First-principles data

We ran a search for surface states (r²SCAN) on BeGeN$_2$ (#33) (remark: may differ on a face or cut of like energy) and found that its theoretical semilocal surface band gap is 3.03 eV.